First-principles data

We ran derived from the RPA on the volume (on r2SCAN's orbitals) on Fe3Al (space group Fm-3m) and found that its mass density ρ within the random phase approximation (RPA) is 6.47 g/cm^3. Experiment gives Fe3Al (Fm-3m) a density of 6720 kg/m³ (DO3, nominal Fe3Al, alloy listed with about 2.5 wt% Cr and 1 wt% Nb).
We ran derived from the RPA on the volume (on r2SCAN's orbitals) on tetragonal BaLa2H7 (space group #139) and found that its mass density ρ within the random phase approximation (RPA) is 4.791 g/cm^3.